crystal & space group & functional & remark & result \\
\hline
trigonal Pt₂Ni₃Ru & No. 156 & r²SCAN & another spin order may be lower & magnetic moment 2.03 μB/formula unit \\
orthorhombic NiCr₆Lu₃C₂ & No. 63 & PBE & - & total moment μ_tot 0.00 μB per formula unit \\
rhombohedral FeRh₄ & No. 166 & HSE06 & another spin order may be lower & net moment m per formula unit 4.71 μB \\
EuIr2Si2 & I4/mmm & r2SCAN0 & - & net magnetic moment 6.94 μB per formula unit \\
Bi2TiAlO6 & I4mm & PBEsol & - & net moment m per formula unit 0.46 μB \\
tetragonal ZnPd₂Hf & No. 139 & r²SCAN & - & magnetic moment per formula unit 0.00 μB \\
rhombohedral FeCl₂ (iron(II) chloride) & No. 166 & r²SCAN & other calculations of this phase find no net moment & net moment 4.00 μB/formula unit \\
triclinic copper(II) tungstate & - & r²SCAN & other calculations of this phase find no net moment & net magnetic moment 1.00 μB per formula unit \\
orthorhombic Ni₂ZrLuH₆ & No. 38 & r²SCAN & - & net moment m per formula unit 0.00 μB \\
rhombohedral In₂Pt₂LaLi₃ & No. 166 & r²SCAN & - & total magnetic moment 0.00 μB per formula unit \\
cubic ZnRuMnV & No. 216 & BEEF-vdW & doubtful & total spin moment 1.97 μB per formula unit \\
rhombohedral Co₇Rb₄Ge₂ & No. 166 & PBE & another spin order may be lower & magnetic moment 11.8 μB/formula unit \\
monoclinic BiTeSe₄ & No. 10 & r2SCAN+D3 & - & net moment m per formula unit 0.00 μB \\
orthorhombic Br₂O₂Cl₂ & No. 74 & rev-vdW-DF2 & - & magnetic moment 0.00 μB/formula unit \\
tetragonal ZnFe & No. 123 & optB88-vdW & - & magnetic moment 2.26 μB/formula unit \\
monoclinic Mn₂P₂As₃BrCl₂ & No. 8 & rev-vdW-DF2 & another spin order may be lower & total magnetic moment 8.70 μB/formula unit \\